Calculated properties

1. Ti3O3N2 (Cmcm): r2SCAN, quasi-harmonic to first order, at constant pressure, with the electrons' part, if any heat capacity at constant pressure at 300 K by r2SCAN 145.6 J/(mol K)
2. tetragonal intermetallic Fe4Al3 (#139): r2SCAN, quasi-harmonic to first order, at constant pressure, with the electrons' part, if any heat capacity at constant pressure at 300 K by r2SCAN 159.6 J/(mol K)
3. tetragonal intermetallic Sc2InAl2 (#127): r2SCAN, quasi-harmonic to first order, at constant pressure, with the electrons' part, if any heat capacity at constant pressure at 300 K by r2SCAN 118.5 J/(mol K)
4. stillwellite-type LaSiBO5 (#144): r2SCAN, quasi-harmonic to first order, at constant pressure, with the electrons' part, if any heat capacity at constant pressure at 300 K by r2SCAN 124.8 J/(mol K)
5. cubic ordered Mg0.75Zn0.25Se (#215): r2SCAN, quasi-harmonic to first order, at constant pressure, with the electrons' part, if any heat capacity at constant pressure at 300 K by r2SCAN 46.4 J/(mol K)
6. Ti6PdAs (Pm-3): r2SCAN, quasi-harmonic to first order, at constant pressure, with the electrons' part, if any heat capacity at constant pressure at 300 K by r2SCAN 193.6 J/(mol K)
7. monoclinic scandium selenide Sc3Se4 (#12): r2SCAN, quasi-harmonic to first order, at constant pressure, with the electrons' part, if any heat capacity at constant pressure at 300 K by r2SCAN 168.7 J/(mol K)
8. trigonal Os12GeSi11 (#143): r2SCAN, quasi-harmonic to first order, at constant pressure, with the electrons' part, if any heat capacity at constant pressure at 300 K by r2SCAN 523 J/(mol K)
9. tetragonal barium zirconium oxide Ba4Zr3O10 (#139): r2SCAN, quasi-harmonic to first order, at constant pressure, with the electrons' part, if any heat capacity at constant pressure at 300 K by r2SCAN 364 J/(mol K)
10. orthorhombic lanthanum gold antimonide La2Au3Sb (#25): r2SCAN+rVV10, quasi-harmonic to first order, at constant pressure, with the electrons' part, if any heat capacity at constant pressure at 300 K by r2SCAN 151.8 J/(mol K)
11. cubic calcium aluminum oxide Ca4Al6O13 (#217): r2SCAN, quasi-harmonic to first order, at constant pressure, with the electrons' part, if any heat capacity at constant pressure at 300 K by r2SCAN 400 J/(mol K)
12. V6CoNi (Pm-3): r2SCAN, quasi-harmonic to first order, at constant pressure, with the electrons' part, if any heat capacity at constant pressure at 300 K by r2SCAN 188.0 J/(mol K)
13. Mg2NbN3 (Cc): r2SCAN, quasi-harmonic to first order, at constant pressure, with the electrons' part, if any heat capacity at constant pressure at 300 K by r2SCAN 111.0 J/(mol K)
14. monoclinic Na2Cs2B10O17 (#15): r2SCAN+rVV10, quasi-harmonic to first order, at constant pressure, with the electrons' part, if any heat capacity at constant pressure at 300 K by r2SCAN 431 J/(mol K)
15. LiTa3O8 (P21/c): r2SCAN, quasi-harmonic to first order, at constant pressure, with the electrons' part, if any heat capacity at constant pressure at 300 K by r2SCAN 227 J/(mol K)
16. Sr2Zn5Ga3 (P4mm): r2SCAN, quasi-harmonic to first order, at constant pressure, with the electrons' part, if any heat capacity at constant pressure at 300 K by r2SCAN 251 J/(mol K)
17. orthorhombic intermetallic MnNi4 (#65): r2SCAN, quasi-harmonic to first order, at constant pressure, with the electrons' part, if any heat capacity at constant pressure at 300 K by r2SCAN 118.5 J/(mol K)
18. orthorhombic intermetallic FeCo2Sn3 (#51): r2SCAN, quasi-harmonic to first order, at constant pressure, with the electrons' part, if any heat capacity at constant pressure at 300 K by r2SCAN 148.8 J/(mol K)
19. Be2SiO4 (Pmn21): r2SCAN, quasi-harmonic to first order, at constant pressure, with the electrons' part, if any heat capacity at constant pressure at 300 K by r2SCAN 97.3 J/(mol K); vs experiment: Be2SiO4 (R-3): heat capacity 95.563 J/(mol K) (single crystal, 298.15 K, low-temperature calorimetry)
20. Co2Ni4Si3 (Pnma): r2SCAN, quasi-harmonic to first order, at constant pressure, with the electrons' part, if any heat capacity at constant pressure at 300 K by r2SCAN 204.3 J/(mol K)
21. monoclinic cadmium aluminum sulfide CdAl2S4 (#7): r2SCAN, quasi-harmonic to first order, at constant pressure, with the electrons' part, if any heat capacity at constant pressure at 300 K by r2SCAN 151.2 J/(mol K)
22. tetragonal hafnium niobium nitride Hf4NbN5 (#87): r2SCAN, quasi-harmonic to first order, at constant pressure, with the electrons' part, if any heat capacity at constant pressure at 300 K by r2SCAN 203 J/(mol K)
23. hexagonal intermetallic PdAg (#194): r2SCAN, quasi-harmonic to first order, at constant pressure, with the electrons' part, if any heat capacity at constant pressure at 300 K by r2SCAN 50.4 J/(mol K)
24. orthorhombic copper silver zinc silicide Cu2Ag6Zn3Si2 (#51): r2SCAN, quasi-harmonic to first order, at constant pressure, with the electrons' part, if any heat capacity at constant pressure at 300 K by r2SCAN 325 J/(mol K)